DFT results

| Crystal | Space group | System | Functional | Result |
|---|---|---|---|---|
| KAg3ZrSe2S2 | Cmm2 | +2% biaxial strain in the (001) plane | r²SCAN0 | calculated band gap 3.0 eV |
| Ba2Cu(AsO4)2 | C2/m | at 300 K | r²SCAN | lattice thermal conductivity (a) 2.2 W/(m K); lattice thermal conductivity (b) 2.7 W/(m K); lattice thermal conductivity (c) 2.1 W/(m K) |
| Rb3Ce2PuTe6 (rubidium cerium plutonium telluride) | C2/m | - | r²SCAN+rVV10 | energy above hull 0.0 meV/atom; cohesive energy 4.09 eV/atom; density 5.44 g/cm³; formation energy with spin-orbit coupling -1.580 eV/atom |
| intermetallic SrPt4Ag | F-43m | (111) surface, top layer a half layer of Ag, then 3 Pt | r²SCAN | work function 4.9 eV |